DFT results

r2SCAN meta-GGA gives a S vacancy adjacent to Re at the W position in 2H-WS₂ in P6₃/mmc an energy of the lowest-lying structure found with net charge +1 and pair distance 3.96 Å, referenced to the closest pair of 0.12 eV, an energy of the lowest-lying structure found with net charge +1 and pair distance 4.6 Å, referenced to the closest pair of 0.09 eV and an energy of the lowest-lying structure found with net charge +1 and pair distance 5.06 Å, referenced to the closest pair of 0.07 eV.
r²SCAN + SOC predicts that MgEr₂Ge₂ in P4/mbm (remark: The undoped crystal's own electrons and holes change the coefficient by 10 μV/K or more up to 10²¹ per cm³ at 300 K, up to 10²¹ at 600 K and up to 10²¹ at 900 K, and the second set's often at heavier doping and lower temperature too. Those values hang on the overlap, and on giving electrons and holes the same relaxation time. r2SCAN can close a real gap. In the DFT code and without spin-orbit coupling, HSE06 gives these bands no gap) has a thermopower S (undoped, T = 300 K) of 2 uV/K, a thermopower S (undoped, T = 600 K) of 4 uV/K and a thermopower S (undoped, T = 900 K) of 6 uV/K.
r²SCAN with HSE06's shift predicts that amorphous silicon boron aluminum oxide (Si₀.₅₁B₀.₃₁Al₀.₁₈O₁.₇₅₅) (remark: a learned potential made the glass) has a computed Tauc optical gap of 7.323 eV and a real part of the refractive index at 633 nm of 1.468.
r²SCAN+rVV10 gives ordered Sr₀.₅Ca₀.₅SnTe₂ in P2/m an electron DOS mass mde of 0.36 m_e, an effective density of states at the conduction band edge at room temperature of 5.5e+18 per cm³, a splitting between the lowest and second-lowest conduction bands of 0.26 eV, a hole effective mass of 0.33 m_e, a hole DOS mass mdh of 0.30 m_e and a VB effective density of states at room temperature of 4.1e+18 per cm³.
r2SCAN meta-GGA predicts that MoLuO₄Br in P1̄ has a frequency of the strongest IR mode of 722 cm⁻¹, an absolute infrared intensity of the most intense band of 1434 km/mol, a total IR intensity of 5601 km/mol and a highest polar longitudinal optical phonon frequency of 981 cm⁻¹.
HSE06 hybrid DFT predicts that In2NbCl6 in P21/c has a largest absolute integrated magnetization in any Nb atomic sphere of 0.62 μB.
r2SCAN meta-GGA gives Nb₃O₇Cl in Pnma an energy above the hull (EAH) of 0.0 meV/atom, an atomisation energy per atom of 6.44 eV/atom and a calculated density of 4.31 g/cm^3.
r²SCAN shifted to the HSE06 gap + SOC predicts that BiTlCs₂ in P2₁/m has a zero-frequency electronic refractive index of 3.36, a high-frequency dielectric constant ε∞ of 11.3, an index of refraction n for 589 nm light of 2.49, an optical anisotropy Δn in the long-wavelength limit of 1.738, a 589 nm birefringence of 0.676 and an absorption threshold for vertical transitions at α = 1 μm⁻¹ of 0.56 eV.